{"compound": "BaMgGa2", "space_group": "P21/m", "method": "DFT (r2SCAN)", "energy above hull [meV/atom]": 83, "cohesive energy [eV/atom]": 2.73, "states at Fermi level [per eV per atom]": 0.38, "unenhanced Sommerfeld coefficient [mJ/(mol K²)]": 3.60, "density [g/cm³]": 4.38}
{"compound": "NbO", "space_group": "Pm-3m", "system": "+4.5% shear strain between [001] and [110]", "method": "PBEsol+DMFT", "electronic heat capacity coefficient γ [mJ/(mol K²)]": 2.788, "expt.": "unstrained NbO (ordered defect NaCl, Pm-3m): Sommerfeld coefficient 2.48 mJ/(mol K²)"}
{"compound": "FeRh₆Ga₅", "space_group": "#65", "method": "DFT (r2SCAN)", "energy above hull [meV/atom]": 0.0, "cohesive energy [eV/atom]": 4.96, "states at Fermi level [per eV per atom]": 0.31, "unenhanced Sommerfeld coefficient [mJ/(mol K²)]": 8.6, "density [g/cm³]": 10.5}
{"compound": "Al₂AsSb", "space_group": "#115", "method": "PET-OMAD-S (machine-learned potential)", "lowest optical phonon at the zone centre (negative if imaginary) [cm⁻¹]": 77.62, "mean linear thermal expansion coefficient at 300 K [10⁻⁶/K]": 3.837, "mean Grüneisen parameter at 300 K": 0.458, "heat capacity at constant pressure at 300 K [J/(mol K)]": 90.16, "entropy at 298.15 K [J/(mol K)]": 123.08}
{"compound": "La₃Au₄Zn₄", "space_group": "#71", "method": "DFT (r2SCAN)", "energy above hull [meV/atom]": 4, "cohesive energy [eV/atom]": 3.53, "states at Fermi level [per eV per atom]": 0.67, "unenhanced Sommerfeld coefficient [mJ/(mol K²)]": 17.3, "density [g/cm³]": 10.21, "formation energy with spin-orbit coupling [eV/atom]": -0.708}
{"compound": "CaMg₅P₄", "space_group": "#164", "method": "PET-OMAD-S (machine-learned potential)", "lowest optical phonon at the zone centre (negative if imaginary) [cm⁻¹]": 88.00, "mean linear thermal expansion coefficient at 300 K [10⁻⁶/K]": 15.77, "mean Grüneisen parameter at 300 K": 1.475, "heat capacity at constant pressure at 300 K [J/(mol K)]": 228.9, "entropy at 298.15 K [J/(mol K)]": 267.5}
{"compound": "NbS (niobium(II) sulfide)", "space_group": "#187", "method": "PET-OMAD-S (machine-learned potential)", "entropy at 298.15 K [J/(mol K)]": 51.54}
{"compound": "Ti₉N", "space_group": "#166", "system": "double counting: fixed, bands: pbesol, kelvin: 600", "method": "PBEsol+DMFT at 600 K with a fixed double counting", "magnetic ions' share of the states at the poorer edge of the gap by DMFT, taken as 0 if there is no gap or a wide band sets it [%]": 0.00, "electronic heat capacity coefficient by DMFT [mJ/(mol K²)]": 46}
{"compound": "V₂SSeTe₂", "space_group": "#160", "method": "PBEsol+DMFT", "electronic heat capacity coefficient γ [mJ/(mol K²)]": 47.820}
{"compound": "chalcopyrite silver aluminum diselenide (AgAlSe2)", "method": "r2SCAN, harmonic", "ratio of the lowest phonon gap's upper edge to its lower (1 if there is no gap) by r2SCAN": 1.53, "zero-point energy by r2SCAN [meV per atom]": 31.7, "vibrational entropy at 298 K by r2SCAN [J/(mol K)]": 151.6}
{"compound": "KIn(CO₃)₂", "space_group": "#148", "method": "DFT (r2SCAN)", "isochoric heat capacity (50 K) [J/(mol K)]": 36, "isochoric heat capacity (100 K) [J/(mol K)]": 83, "isochoric heat capacity (200 K) [J/(mol K)]": 131, "isochoric heat capacity (298 K) [J/(mol K)]": 159, "isochoric heat capacity (600 K) [J/(mol K)]": 207, "isochoric heat capacity (1000 K) [J/(mol K)]": 231}
{"compound": "Ca2AgAu3Ge4", "space_group": "P-4m2", "method": "DFT (r2SCAN)", "energy above hull [meV/atom]": 75, "cohesive energy [eV/atom]": 3.70, "states at Fermi level [per eV per atom]": 0.33, "unenhanced Sommerfeld coefficient [mJ/(mol K²)]": 7.8, "density [g/cm³]": 8.64, "formation energy with spin-orbit coupling [eV/atom]": -0.431}
{"compound": "La₇Pt₁₆", "space_group": "#121", "method": "DFT (r2SCAN)", "energy above hull [meV/atom]": 0.0, "cohesive energy [eV/atom]": 6.30, "states at Fermi level [per eV per atom]": 0.62, "unenhanced Sommerfeld coefficient [mJ/(mol K²)]": 33.8, "density [g/cm³]": 14.31, "formation energy with spin-orbit coupling [eV/atom]": -1.118}
{"compound": "glassy 76SnO₂-13ZnO-11GeO₂ (mol%)", "method": "r2SCAN+rVV10", "remark": "a learned potential made the glass", "vibrational entropy at 300 K [k_B per atom]": 2.37, "zero-point energy [meV/atom]": 69.1}
{"compound": "PaPu₂ZrN₄", "space_group": "#10", "method": "DFT (r2SCAN)", "energy above hull [meV/atom]": 5, "cohesive energy [eV/atom]": 6.50, "states at Fermi level [per eV per atom]": 0.33, "unenhanced Sommerfeld coefficient [mJ/(mol K²)]": 6.16, "density [g/cm³]": 12.5, "formation energy with spin-orbit coupling [eV/atom]": -1.793}
{"compound": "TaMoPt2", "space_group": "P4/mmm", "method": "DFT (r2SCAN)", "energy above hull [meV/atom]": 72, "cohesive energy [eV/atom]": 6.78, "states at Fermi level [per eV per atom]": 0.88, "unenhanced Sommerfeld coefficient [mJ/(mol K²)]": 8.24, "density [g/cm³]": 17.73, "formation energy with spin-orbit coupling [eV/atom]": -0.539}
{"compound": "Co₃Ir₃Al₅Ge", "space_group": "#35", "method": "PBEsol+DMFT", "electronic heat capacity coefficient γ [mJ/(mol K²)]": 24.46}
{"compound": "Au7In3 with Sn on 7 of 18 In sites", "method": "DFT (r2SCAN)", "remark": "it fails the test of stability", "volume change on forming from the elements [%]": -2.46, "heat of formation [eV/atom]": -0.122, "energy above competing phases [eV/atom]": 0.028}
{"compound": "V5RhIn2", "space_group": "P-4m2", "method": "PBEsol+DMFT", "electronic heat capacity coefficient γ [mJ/(mol K²)]": 13.744}
{"compound": "Y₂Ni₃Ru", "space_group": "#166", "method": "DFT (r2SCAN)", "energy above hull [meV/atom]": 22, "cohesive energy [eV/atom]": 5.09, "states at Fermi level [per eV per atom]": 0.74, "unenhanced Sommerfeld coefficient [mJ/(mol K²)]": 10.44, "density [g/cm³]": 8.03}
{"compound": "Y2Mg3Ni2", "space_group": "Cmmm", "method": "DFT (r2SCAN)", "energy above hull [meV/atom]": 0.0, "cohesive energy [eV/atom]": 3.49, "states at Fermi level [per eV per atom]": 0.63, "unenhanced Sommerfeld coefficient [mJ/(mol K²)]": 10.43, "density [g/cm³]": 4.06}
{"compound": "glassy B₆₀N₄₀ (mass density 2.316 g cm⁻³)", "method": "r2SCAN+rVV10", "remark": "a learned potential made the glass", "vibrational entropy at 300 K [k_B per atom]": 0.865, "zero-point energy [meV/atom]": 139}
{"compound": "CaRuIrP2", "space_group": "I-4m2", "method": "DFT (r2SCAN)", "energy above hull [meV/atom]": 53, "cohesive energy [eV/atom]": 5.43, "states at Fermi level [per eV per atom]": 0.28, "unenhanced Sommerfeld coefficient [mJ/(mol K²)]": 3.35, "density [g/cm³]": 8.25, "formation energy with spin-orbit coupling [eV/atom]": -0.963}
{"compound": "YNb2B6", "space_group": "P6/mmm", "method": "DFT (r2SCAN)", "energy above hull [meV/atom]": 47, "cohesive energy [eV/atom]": 6.75, "states at Fermi level [per eV per atom]": 0.23, "unenhanced Sommerfeld coefficient [mJ/(mol K²)]": 4.95, "density [g/cm³]": 6.26}